SnTiS4 (space group I-4, No. 82) was studied in mBEEF, where its conventional cell volume equals 343.6 Å³ and its number of formula units Z equals 2.